Simulation summary

Eu2Mo3O10(SeO3)2·H2O (P21/m) by r2SCAN => computed band gap 0.0 eV
As3 Mo2 P1 (Cm, monoclinic) by r2SCAN => computed band gap 0.0 eV
Cr1 F4 Na2 (P2₁/c, monoclinic) by HSE06 => computed band gap 3.6 eV
Pd2Si3 (P63/mmc) by rev-vdW-DF2 => computed band gap 0.0 eV